According to r2SCAN+rVV10, SiC9 glass (3.235 g/cc) (remark: a learned potential made the glass; this method failed its lab check; its conductivities tend to be low) has a Allen-Feldman thermal conductivity (600 K) of 2.68 W/(m K).
According to r2SCAN+rVV10, glassy Hf22.1Zr6.5Y3.7Ti1.7O66 (remark: a learned potential made the glass; this method failed its lab check; its conductivities tend to be low) has a Allen-Feldman thermal conductivity (100 K) of 0.414 W/(m K), a Allen-Feldman thermal conductivity (150 K) of 0.582 W/(m K), a Allen-Feldman thermal conductivity (200 K) of 0.709 W/(m K), a Allen-Feldman thermal conductivity (250 K) of 0.800 W/(m K), a Allen-Feldman thermal conductivity (400 K) of 0.945 W/(m K) and a Allen-Feldman thermal conductivity (500 K) of 0.989 W/(m K).
According to r2SCAN+rVV10, silicon strontium titanium aluminum oxide glass (Si0.35Sr0.24Ti0.22Al0.19O1.665) (remark: a learned potential made the glass; this method failed its lab check; its conductivities tend to be low) has a Allen-Feldman thermal conductivity (600 K) of 0.897 W/(m K).
According to r2SCAN+rVV10, silicon aluminum lanthanum oxide glass (Si0.4Al0.36La0.24O1.7) (remark: a learned potential made the glass; this method failed its lab check; its conductivities tend to be low) has a Allen-Feldman thermal conductivity (100 K) of 0.380 W/(m K), a Allen-Feldman thermal conductivity (150 K) of 0.533 W/(m K), a Allen-Feldman thermal conductivity (200 K) of 0.643 W/(m K), a Allen-Feldman thermal conductivity (250 K) of 0.722 W/(m K), a Allen-Feldman thermal conductivity (400 K) of 0.858 W/(m K) and a Allen-Feldman thermal conductivity (500 K) of 0.904 W/(m K).
According to r2SCAN+rVV10, Si19.43O55.48Na17.67Ca3.89Mg2.83Al0.71 glass (remark: a learned potential made the glass; the cells have voids; this method failed its lab check; its conductivities tend to be low) has a Allen-Feldman thermal conductivity (600 K) of 0.888 W/(m K).
According to r2SCAN+rVV10, tantalum niobium lanthanum oxide glass (Ta0.62Nb0.24La0.14O2.36) (remark: a learned potential made the glass; this method failed its lab check; its conductivities tend to be low) has a Allen-Feldman thermal conductivity (600 K) of 0.804 W/(m K).
At the r2SCAN+rVV10 level, zinc gallium tin tungsten oxide glass (Zn0.42Ga0.3Sn0.14W0.14O1.57) (remark: a learned potential made the glass; this method failed its lab check; its conductivities tend to be low) shows a Allen-Feldman thermal conductivity (600 K) of 0.799 W/(m K).
At the r2SCAN+rVV10 level, S-Ge-Te-Se glass (28 at.% Ge, 22 at.% Te and 7 at.% Se, balance S) (remark: a learned potential made the glass; this method failed its lab check; its conductivities tend to be low) shows a Allen-Feldman thermal conductivity (100 K) of 0.127 W/(m K), a Allen-Feldman thermal conductivity (150 K) of 0.138 W/(m K), a Allen-Feldman thermal conductivity (200 K) of 0.144 W/(m K), a Allen-Feldman thermal conductivity (250 K) of 0.148 W/(m K), a Allen-Feldman thermal conductivity (400 K) of 0.152 W/(m K) and a Allen-Feldman thermal conductivity (500 K) of 0.153 W/(m K).
According to r2SCAN+rVV10, Te-Sb-Ge glass (36 at.% Sb and 14 at.% Ge, balance Te) (remark: a learned potential made the glass; this method failed its lab check; its conductivities tend to be low) has a Allen-Feldman thermal conductivity (100 K) of 0.144 W/(m K), a Allen-Feldman thermal conductivity (150 K) of 0.150 W/(m K), a Allen-Feldman thermal conductivity (200 K) of 0.152 W/(m K), a Allen-Feldman thermal conductivity (250 K) of 0.154 W/(m K), a Allen-Feldman thermal conductivity (400 K) of 0.155 W/(m K) and a Allen-Feldman thermal conductivity (500 K) of 0.155 W/(m K).
According to r2SCAN+rVV10, amorphous Sb20Si13Te35Se32 (remark: a learned potential made the glass; this method failed its lab check; its conductivities tend to be low) has a Allen-Feldman thermal conductivity (100 K) of 0.123 W/(m K), a Allen-Feldman thermal conductivity (150 K) of 0.128 W/(m K), a Allen-Feldman thermal conductivity (200 K) of 0.130 W/(m K), a Allen-Feldman thermal conductivity (250 K) of 0.131 W/(m K), a Allen-Feldman thermal conductivity (400 K) of 0.133 W/(m K) and a Allen-Feldman thermal conductivity (500 K) of 0.133 W/(m K).
According to r2SCAN+rVV10, hafnium zirconium lanthanum aluminum oxide glass (Hf0.38Zr0.29La0.21Al0.12O1.835) (remark: a learned potential made the glass; this method failed its lab check; its conductivities tend to be low) has a Allen-Feldman thermal conductivity (100 K) of 0.400 W/(m K), a Allen-Feldman thermal conductivity (150 K) of 0.557 W/(m K), a Allen-Feldman thermal conductivity (200 K) of 0.673 W/(m K), a Allen-Feldman thermal conductivity (250 K) of 0.756 W/(m K), a Allen-Feldman thermal conductivity (400 K) of 0.886 W/(m K) and a Allen-Feldman thermal conductivity (500 K) of 0.926 W/(m K).
At the r2SCAN+rVV10 level, hafnium strontium lanthanum oxide glass (Hf0.51Sr0.34La0.15O1.585) (remark: a learned potential made the glass; this method failed its lab check; its conductivities tend to be low) shows a Allen-Feldman thermal conductivity (100 K) of 0.384 W/(m K), a Allen-Feldman thermal conductivity (150 K) of 0.502 W/(m K), a Allen-Feldman thermal conductivity (200 K) of 0.583 W/(m K), a Allen-Feldman thermal conductivity (250 K) of 0.639 W/(m K), a Allen-Feldman thermal conductivity (400 K) of 0.723 W/(m K) and a Allen-Feldman thermal conductivity (500 K) of 0.748 W/(m K).
At the r2SCAN+rVV10 level, amorphous Hf64Si30Ti6 oxide (remark: a learned potential made the glass; this method failed its lab check; its conductivities tend to be low) shows a Allen-Feldman thermal conductivity (100 K) of 0.327 W/(m K), a Allen-Feldman thermal conductivity (150 K) of 0.451 W/(m K), a Allen-Feldman thermal conductivity (200 K) of 0.544 W/(m K), a Allen-Feldman thermal conductivity (250 K) of 0.613 W/(m K), a Allen-Feldman thermal conductivity (400 K) of 0.732 W/(m K) and a Allen-Feldman thermal conductivity (500 K) of 0.771 W/(m K).
At the r2SCAN+rVV10 level, amorphous Ta82Si18 oxide (remark: a learned potential made the glass; this method failed its lab check; its conductivities tend to be low) shows a Allen-Feldman thermal conductivity (100 K) of 0.342 W/(m K), a Allen-Feldman thermal conductivity (150 K) of 0.452 W/(m K), a Allen-Feldman thermal conductivity (200 K) of 0.528 W/(m K), a Allen-Feldman thermal conductivity (250 K) of 0.586 W/(m K), a Allen-Feldman thermal conductivity (400 K) of 0.689 W/(m K) and a Allen-Feldman thermal conductivity (500 K) of 0.725 W/(m K).
At the r2SCAN+rVV10 level, titanium niobium silicon oxide glass (Ti0.43Nb0.29Si0.28O2.145) (remark: a learned potential made the glass; this method failed its lab check; its conductivities tend to be low) shows a Allen-Feldman thermal conductivity (100 K) of 0.429 W/(m K), a Allen-Feldman thermal conductivity (150 K) of 0.600 W/(m K), a Allen-Feldman thermal conductivity (200 K) of 0.722 W/(m K), a Allen-Feldman thermal conductivity (250 K) of 0.812 W/(m K), a Allen-Feldman thermal conductivity (400 K) of 0.969 W/(m K) and a Allen-Feldman thermal conductivity (500 K) of 1.02 W/(m K).
At the r2SCAN+rVV10 level, zinc gallium silicon germanium oxide glass (Zn0.5Ga0.27Si0.17Ge0.06O1.365) (remark: a learned potential made the glass; this method failed its lab check; its conductivities tend to be low) shows a Allen-Feldman thermal conductivity (100 K) of 0.431 W/(m K), a Allen-Feldman thermal conductivity (150 K) of 0.548 W/(m K), a Allen-Feldman thermal conductivity (200 K) of 0.622 W/(m K), a Allen-Feldman thermal conductivity (250 K) of 0.670 W/(m K), a Allen-Feldman thermal conductivity (400 K) of 0.746 W/(m K) and a Allen-Feldman thermal conductivity (500 K) of 0.770 W/(m K).